Compound; Space group; System; Method; Result
Zr2Pt5Si3; Cmc21; -; r2SCAN meta-GGA; "plasma frequency 2.78 eV; RMS Fermi velocity 3.58 ×10⁵ m/s; interconnect figure of merit ρλ 24.2 ×10⁻¹⁶ Ω m²; lowest plasma frequency ω_p 1.95 eV; largest principal plasma frequency 3.75 eV; resistivity × MFP along the best axis 14.1 ×10⁻¹⁶ Ω m²"
IrCoSe6; P-1; -; r2SCAN meta-GGA; "color coordinate L* 74; CIELAB a* 0.00; b* -1; CIELAB chroma C* 1"
Y2GeNbN5; Cmc21; -; r2SCAN meta-GGA; formation energy per atom -1.26 eV per atom
AuPtRh2Mg4; R-3m; +0.5% biaxial strain in the (0001) plane; MS0; calculated energy gap 0.00 eV
AlPd8; I4/mmm; -; r2SCAN meta-GGA; "distance between nearest palladium atoms 2.70 Å; d_NN(Pd–Al) 2.72 Å"
Zn2Au2Ba; I4/mmm; -; r2SCAN meta-GGA; "interband imaginary permittivity ε″ at 0.5 eV 39; interband imaginary permittivity ε″ at 0.75 eV 28; interband imaginary permittivity ε″ at 1 eV 29; interband imaginary permittivity ε″ at 1.25 eV 26; interband imaginary permittivity ε″ at 1.5 eV 24; interband imaginary permittivity ε″ at 2 eV 21"
FeZnRb5CsO5; Cm; -; r²SCAN+U; "energy above the hull (EAH) 0.0 meV atom⁻¹; ρ 4.29 g/cc"
AuBa2N; R-3m; -; r²SCAN+rVV10; splitting of the top two valence bands 0.26 eV